DFT results

With r2SCAN meta-GGA, we obtain for Cs4TlF5 (cesium thallium fluoride) in I4 a calculated minimum vertical gap between the valence and conduction bands of 5.25 eV and a calculated Eg^SOC of 4.77 eV. With HSE06 hybrid DFT, we obtain for MoCoGaC (molybdenum cobalt gallium carbide) in P63mc an elastic-constant Debye temperature TD of 517.3 K. Calculations on Cr2ReO6 (chromium rhenium oxide) in P42/mnm with r2SCAN+U yield a phonon cutoff frequency of 806 cm⁻¹, a phonon band center of 425 cm⁻¹, a Debye temperature θD from the average phonon frequency of 816 K, a largest phonon band gap of 43 cm⁻¹, a phonon zero-point energy EZP of 79.1 meV/atom and a specific isochoric heat capacity cv at T = 298 K of 0.408 J g⁻¹ K⁻¹. With r2SCAN+U, we obtain for Cs3MoF6 (cesium molybdenum fluoride) in Fm-3m a ⟨q_Bader⟩(Cs) of 0.93 e, a ⟨q_Bader⟩(Mo) of 2.14 e and a ⟨q_Bader⟩(F) of -0.82 e.